- CoMnO6Te (P42nm): r²SCAN+U conventional cell volume 187.4 Å³, number of formula units Z 2, volume per atom 10.41 Å³
- Co3Ni2 (R-3m): EAM (force field) conventional cell volume (hexagonal axes, 15 atoms) 165.9 Å³